DFT results

r2SCAN with HSE06's opening run on a-SiO2/largely crystalline HfO2 stack with a dipole layer of 50% Ga/50% Tc oxide (remark: a learned potential made the glass) finished: calculated band gap of the slab = 2.083 eV